Calculated properties

[PET-OMat-S+D3(BJ) (machine-learned potential)] nickel dioxide (No. 186): volume of the unit cell (Z = 2) = 59.91 Å³, volume per atom = 9.985 Å³
[WC] CuAu-ordered AlGaN2: volume of the unit cell = 44.69 Å³, number of formula units Z = 1